Simulation summary

* CdSe–MgSeTe (43.75% Te) heterointerface, coherently strained to (001)-oriented ZnTe: HSE06+SOC conduction band lineup (second layer measured from the first layer) 1.427 eV, valence band lineup (first layer measured from the second layer) 0.027 eV, computed band gap of the first layer 1.381 eV, computed band gap of the second layer 2.835 eV
* GaAs/ZnSe on Ge(110): HSE06+SOC (remark: this method failed a lab check: barrier for electrons) conduction band lineup (second layer measured from the first layer) 0.057 eV; vs observed: the interface of GaAs with ZnSe: conduction band offset 0.113 eV (in size, internal photoemission)
* Al0.4375Ga0.5625As0.5P0.5/GaAs0.4375P0.5625 on GaAs0.4375P0.5625(001): HSE06+SOC conduction band lineup (second layer measured from the first layer) 0.217 eV, valence band lineup (first layer measured from the second layer) -0.211 eV, computed band gap of the first layer 2.017 eV, computed band gap of the second layer 2.023 eV
* ZnCdSe (43.75% Zn)–Zn0.125Cd0.25Mg0.625S0.625Se0.375 heterointerface, coherently strained to (001)-oriented InP: HSE06+SOC conduction band lineup (second layer measured from the first layer) 0.641 eV, valence band lineup (first layer measured from the second layer) 0.697 eV, computed band gap of the first layer 1.68 eV, computed band gap of the second layer 3.02 eV
* AlSb/InP0.75Sb0.25 on InAs(001): HSE06+SOC conduction band lineup (second layer measured from the first layer) -0.963 eV, valence band lineup (first layer measured from the second layer) 0.194 eV, computed band gap of the first layer 1.419 eV, computed band gap of the second layer 0.650 eV
* In0.0625Ga0.9375N/In0.1875Al0.125Ga0.6875N on GaN(0001): HSE06+SOC conduction band lineup (second layer measured from the first layer) -0.172 eV, computed band gap of the first layer 2.962 eV, computed band gap of the second layer 2.760 eV
* LaScO3–LaAl0.25In0.75O3 heterointerface, coherently strained to (001)-oriented LaAl0.25In0.75O3: a dielectric-dependent hybrid+SOC (remark: this method failed a lab check: barrier for electrons) conduction band lineup (second layer measured from the first layer) -0.711 eV
* In0.375Ga0.625As0.875Sb0.125–In0.125Al0.5625Ga0.3125As0.4375Sb0.5625 heterointerface, coherently strained to (001)-oriented InP: HSE06+SOC conduction band lineup (second layer measured from the first layer) 0.973 eV, valence band lineup (first layer measured from the second layer) -0.0945 eV, computed band gap of the first layer 0.502 eV, computed band gap of the second layer 1.38 eV
* KNb0.5Sb0.5O3–AgTaO3 heterointerface, coherently strained to (001)-oriented LSAT: a dielectric-dependent hybrid+SOC (remark: this method failed a lab check: barrier for electrons) conduction band lineup (second layer measured from the first layer) -0.800 eV
* ZnCdS (18.75% Zn)–ZnSeTe (31.25% Te) heterointerface, coherently strained to (001)-oriented Zn0.1875Cd0.8125S: HSE06+SOC conduction band lineup (second layer measured from the first layer) 0.677 eV, valence band lineup (first layer measured from the second layer) -1.071 eV, computed band gap of the first layer 2.260 eV, computed band gap of the second layer 1.865 eV
* SrTiO3/K0.5Ag0.5Ta0.25Nb0.75O3 on SrTiO3(001): a dielectric-dependent hybrid+SOC (remark: this method failed a lab check: barrier for electrons) conduction band lineup (second layer measured from the first layer) -0.533 eV
* AlSb–In0.1875Al0.8125As0.25Sb0.75 heterointerface, coherently strained to (001)-oriented InAs: HSE06+SOC conduction band lineup (second layer measured from the first layer) -0.017 eV, valence band lineup (first layer measured from the second layer) 0.059 eV, computed band gap of the first layer 1.419 eV, computed band gap of the second layer 1.462 eV